Computed values

Crystal; Symmetry; Functional; Result
YNiRhSi2; I-4m2; HSE06 hybrid DFT; max abs(m) in Ni atomic spheres 0.60 μ_B
Ce4 Cu1 O1 S6; P6_3mc; HSE06 hybrid DFT; "max abs(m) in Ce atomic spheres 0.92 μ_B; max abs(m) in Cu atomic spheres 0.16 μ_B"
Ca2 Mo1 O6 Ta1; P2_1/c; HSE06 hybrid DFT; max abs(m) in Mo atomic spheres 1.67 μ_B
Cs2 F12 Np1 V3; R-3m; HSE06 hybrid DFT; "max abs(m) in Np atomic spheres 3.51 μ_B; max abs(m) in V atomic spheres 2.02 μ_B"
Mn2 O6 V1; P4_2/mnm; HSE06 hybrid DFT; "max abs(m) in Mn atomic spheres 2.69 μ_B; max abs(m) in V atomic spheres 0.81 μ_B"
Br8 Mn3 Sr1; R-3m; HSE06 hybrid DFT; max abs(m) in Mn atomic spheres 4.59 μ_B
Ca1 Mn1 O4 Sn1; Imma; HSE06 hybrid DFT; max abs(m) in Mn atomic spheres 4.27 μ_B
Ag1 Ca1 F8 Zn2; I-4m2; HSE06 hybrid DFT; max abs(m) in Ag atomic spheres 0.68 μ_B
Mn1 O8 Pa1 Si2; I-4m2; HSE06 hybrid DFT; max abs(m) in Mn atomic spheres 3.60 μ_B
Co1 Hg1 O6 Pu1; P-31c; HSE06 hybrid DFT; "max abs(m) in Pu atomic spheres 1.39 μ_B; max abs(m) in O atomic spheres 0.10 μ_B"
Cr1 Fe3 O24 P6 V2; P1; HSE06 hybrid DFT; "max abs(m) in Fe atomic spheres 4.02 μ_B; max abs(m) in Cr atomic spheres 2.39 μ_B; max abs(m) in V atomic spheres 1.60 μ_B"
Cl6 Cr1 Cs1 Pu1; C2; HSE06 hybrid DFT; "max abs(m) in Pu atomic spheres 4.68 μ_B; max abs(m) in Cr atomic spheres 3.45 μ_B"
CaRhO3; P6322; HSE06 hybrid DFT; "max abs(m) in Rh atomic spheres 0.57 μ_B; max abs(m) in O atomic spheres 0.11 μ_B"
Bi1 Br8 Cs1 Mn2; R32; HSE06 hybrid DFT; max abs(m) in Mn atomic spheres 4.36 μ_B
FeSn2V3(PO4)6; P1; HSE06 hybrid DFT; "max abs(m) in Fe atomic spheres 4.01 μ_B; max abs(m) in V atomic spheres 1.50 μ_B; max abs(m) in O atomic spheres 0.11 μ_B"
Fe1 O5 V2; Cmcm; HSE06 hybrid DFT; "max abs(m) in Fe atomic spheres 3.96 μ_B; max abs(m) in V atomic spheres 1.37 μ_B; max abs(m) in O atomic spheres 0.13 μ_B"